Computed values

Within PET-MAD-S 1.6 (machine-learned potential), VWZr in Imma, No. 74 (+2.4% [001] uniaxial strain, lateral dimensions fixed) is found to have an elastic strain energy of 6.793 meV/atom and a tension-positive uniaxial stress of 5.074 GPa. Within r2SCAN+rVV10, C19Cr2Fe3O19Sb2 in P-1, No. 2 (-2% [010] uniaxial strain) is found to have an elastic strain energy of 0.441 meV/atom and a tension-positive uniaxial stress of -0.461 GPa. Within PBEsol, AcFeH6Li in P3m1, No. 156 (-1.5% [0001] uniaxial strain, lateral dimensions fixed) is found to have an elastic strain energy of 0.903 meV/atom and a tension-positive uniaxial stress of -1.719 GPa. ordered HgIn0.5Al0.5I2 in P1, No. 1 ((001)-plane biaxial strain: +2.25%, cell clamped out of plane) was studied in r2SCAN, where its elastic strain energy equals 2.725 meV/atom and its mean biaxial stress (tension positive) equals 0.451 GPa.